First-principles data

Task: estimate the HSE06 result for AuCd2Ga in R3m.
Answer: calculated band gap E_g 0.00 eV